DFT results

Task: estimate the r2SCAN+SOC result for NdZnAsO in P4/nmm (remark: The undoped crystal's own electrons and holes change the coefficient by 10 μV/K or more up to 10¹⁸ per cm³ at 900 K, and the second set's often at heavier doping and lower temperature too. Those values hang on the gap, and on giving electrons and holes the same relaxation time. r2SCAN usually makes a gap too narrow. In the DFT code and without spin-orbit coupling, HSE06 gives these bands a gap of 1.61 eV).
Answer: intrinsic Seebeck coefficient along the a axis at 600 K -309 μV/K, intrinsic Seebeck coefficient along the a axis at 900 K -194 μV/K, c-axis Seebeck coefficient α$_c$ (undoped, T = 600 K) -434 μV/K and c-axis Seebeck coefficient α$_c$ (undoped, T = 900 K) -311 μV/K

Q: What does r²SCAN give for GdNbO$_4$ in No. 13?
A: The m$_h$ at 31° to [001] is 1.4 mₑ, the valence-band hole effective mass at an angle of 31° to the reciprocal axis a* is 2.8 mₑ and the hole effective mass along the b axis is 3.4 mₑ.

Q: What does r2SCAN+rVV10, from the Fermi surface give for YTe in P63/mmc?
A: The directionally averaged Drude plasma energy is 3.50 eV.

Task: estimate the HSE06+SOC result for SnSiP$_3$ in No. 62.
Answer: ratio of electrical conductivity to relaxation time at room temperature without doping 210 ×10¹⁸ per Ω m s, ratio of electrical conductivity to relaxation time at 600 K without doping 210 ×10¹⁸ per Ω m s and ratio of electrical conductivity to relaxation time at 900 K without doping 210 ×10¹⁸ per Ω m s

Q: What does optB88-vdW give for TiRu$_4$Ge$_3$ in No. 139 (remark: doubtful: it includes the strain energy of another functional's geometry)?
A: The formation energy per atom is -0.4 eV atom⁻¹.

Task: estimate the r2SCAN-L result for LuTaN$_2$O in No. 46.
Answer: m$_h$* (harmonic average over directions) 1.422 mₑ

Q: What does PBEsol give for CaCdSn2O6 in Imm2?
A: The K$_0$ is 165 GPa.

Task: estimate the r²SCAN result for Ba$_3$Ta$_5$ReO$_9$(PO$_4$)$_6$ in No. 1 (remark: the magnetic order is undecided).
Answer: highest magnetic moment on any atom 0.77 μB, saturation magnetization 0.04 T and magnetic energy difference ΔE = E$_{other}$ − E$_{FM}$ (lowest-energy other order) 0.0 meV per magnetic atom

Task: estimate the HSE06+BSE result for CaF$_2$ in No. 225.
Answer: binding energy of the lowest Q = 0 exciton 1.223 eV and refractive index at 589 nm including excitonic effects 1.530
Measurements on it find an exciton binding energy of 1 eV (single crystal, from exciton peak to conduction band bottom, spectra accuracy about 0.6 eV, X-ray emission/quantum yield spectra) and a refractive index of 1.4 (at 4000 nm).

Task: estimate the r2SCAN+rVV10 with HSE06 band edges result for $\mathrm{V_{S}}$ in Li$_3$TlTiS$_4$ in No. 215 (remark: further charges may be stable).
Answer: number of unpaired spins in charge state +2 0.00, number of unpaired spins in charge state +1 1 and number of unpaired spins in charge state 0 0.00

Task: estimate the r²SCAN result for $\mathrm{As_{Si}}$ in Hf$_{16.67}$O$_{66.67}$Si$_{16.67}$ glass (mean of the individual site values) (remark: the same calculation in HSE06 failed its lab check; a learned potential made the glass).
Answer: transition level ε(+/0) measured from the VBM 2.70 eV, transition level ε(0/-) measured from the VBM 1.15 eV and transition level ε(+/-) measured from the VBM 1.93 eV

Task: estimate the r²SCAN result for RbAg$_2$ZnF$_5$ in No. 71.
Answer: hole effective mass along the b axis 1.8 mₑ, m$_h$* (∥ a) 11 mₑ and effective mass of holes in the c direction 15 mₑ

Task: estimate the r²SCAN result for LiZn$_2$AlO$_4$ in No. 121.
Answer: lowest optical-branch frequency at the BZ center (negative for an imaginary mode) 159.6 cm^-1, average high-frequency dielectric constant 3.302, n$_∞$ (orientational average) 1.817 and extraordinary minus ordinary refractive index -0.001

Q: What does r²SCAN give for La$_2$HfRh$_4$As$_3$ in No. 115?
A: The nearest-neighbour Rh–As distance is 2.49 Å, the nearest-neighbour Hf–Rh distance is 2.61 Å and the nearest-neighbour La–As distance is 3.14 Å.

Q: What does r2SCAN+rVV10 give for Rb$_3$P$_2$Br$_9$ in No. 164?
A: The electron effective mass m* is 0.35 mₑ.

Task: estimate the r2SCAN+U result for V$_3$(PO$_4$)$_2$ in No. 14.
Answer: K$_0$ 66 GPa